DFT results

Task: estimate the DFT-r2SCAN result for amorphous Hf82Sc12Si6 oxynitride with 30% N (remark: a learned potential made the glass).
Answer: static dielectric constant 22.723

Task: estimate the GAM result for the (0 1 0) orthorhombic diiron carbide surface in Pbcm, #57 (thickness t = 7.3 Å) (remark: doubtful: it includes the strain energy of another functional's geometry).
Answer: surface formation energy 2.7 J m⁻²

Task: estimate the r2SCAN+rVV10 with HSE06 band edges result for Fm-3m TaC(100) on Pnma CaSnO3(001) (remark: this method failed a lab check: a barrier's change between two metals on one substrate).
Answer: Φ<sub>Bn</sub> 0.70 eV and Φ<sub>Bp</sub> 3.51 eV

Q: What does r2SCAN+rVV10 give for monoclinic C<sub>5</sub>H<sub>5</sub>Cl<sub>2</sub>CuNO in P2<sub>1</sub>/c, #14?
A: The spacing between the uppermost valence band and the next one of like spin is 0.00 eV.

Q: What does DFT-HSE06 give for F-43m GaSb(100) covered by F-43m AlSb(100), coincidence cell 2?
A: The valence band lineup (AlSb measured from GaSb) is -0.45 eV.
When the interface of GaSb with AlSb is measured, the valence band offset is 0.4 eV (in size).

Q: What does r2SCAN+rVV10 with HSE06 band edges give for a Se vacancy (V<sub>Se</sub>) in spinel CdSc<sub>2</sub>Se<sub>4</sub> (defect formation energy minimized over growth conditions) (remark: further charges may be stable)?
A: The defect formation enthalpy with the Fermi energy at midgap is 1.10 eV.

Task: estimate the DFT-r2SCAN result for Li2Cu4S3 in C2/m.
Answer: average electron effective mass 1.20 m₀

Q: What does DFT-r2SCAN give for tetragonal UCoP<sub>2</sub> in P4/nmm, #129?
A: The main component V<sub>zz</sub> of the EFG tensor at Co is -0.75 ×10²¹ V/m², the η of the EFG at Co is 0.00, the Co quadrupolar coupling constant C<sub>Q</sub> (absolute value) is 7.59 MHz and the Co NQR frequency ν<sub>NQR</sub> (highest line) is 1.63 MHz.

Task: estimate the HSE06, as a correction to r2SCAN+rVV10 result for the (01-12) rhombohedral sodium hexafluorobismuthate surface in R-3, #148.
Answer: surface IP (HSE06) 11.82 eV and HSE06 electron affinity of the most stable surface 6.51 eV

Task: estimate the DFT-r2SCAN result for the (1 0 3) HZO surface in I4<sub>1</sub>md, #109 (top layer 2 O, then HfZr (out of Hf<sub>3</sub>Zr), 2 O, 2 O and 2 O, from the bulk band edges).
Answer: surface electron affinity (EA) 3.5 eV

Q: What does r2SCAN+U give for Sr2InMoO6 in P21/c?
A: The mean Bader atomic volume of strontium is 16.1 Å^3, the mean Bader atomic volume of indium is 11.2 Å^3, the mean Bader atomic volume of molybdenum is 9.2 Å^3 and the mean Bader atomic volume of oxygen is 13.4 Å^3.

Task: estimate the DFT-r2SCAN result for tetragonal SnGe<sub>3</sub> in P-4m2, #115 (at T = 300 K).
Answer: cubic anharmonic force as a percentage of the harmonic force at classical thermal displacements 16, percentage contribution of four-phonon processes to the scattering of heat-carrying phonons 9 and tunnelling contribution as a percentage of thermal conductivity 0.00

Task: estimate the DFT-r2SCAN result for tetragonal diiron arsenide in P4/nmm, #129.
Answer: interband part of Im ε(ω) at a photon energy of 0.5 eV 47, interband part of Im ε(ω) at a photon energy of 0.75 eV 38, interband part of Im ε(ω) at a photon energy of 1 eV 32, interband part of Im ε(ω) at a photon energy of 1.25 eV 30, interband part of Im ε(ω) at a photon energy of 1.5 eV 24 and interband part of Im ε(ω) at a photon energy of 2 eV 17

Task: estimate the HSE06 with spin–orbit coupling result for negative charge carriers (e⁻) in hexagonal LaPdP in P6<sub>3</sub>/mmc, #194.
Answer: maximum power factor per unit relaxation time (PF/τ) at 600 K 5.2 ×10¹⁰ W/(m K² s) and maximum power factor per unit relaxation time (PF/τ) at 900 K 9.6 ×10¹⁰ W/(m K² s)

Task: estimate the r2SCAN+rVV10 result for monoclinic NdPmBr<sub>3</sub> in C2/m, #12 (remark: 4f levels left out).
Answer: convex hull distance ΔE<sub>hull</sub> 0.0 meV atom⁻¹ and crystallographic density D<sub>x</sub> 5.55 g/cm³

Q: What does DFT-r2SCAN give for trigonal K<sub>2</sub>PtC<sub>2</sub> in P-3m1, #164?
A: The m* of holes parallel to the (001) plane is 44 m₀ and the c-axis hole mass m<sub>h</sub>,c is 0.17 m₀.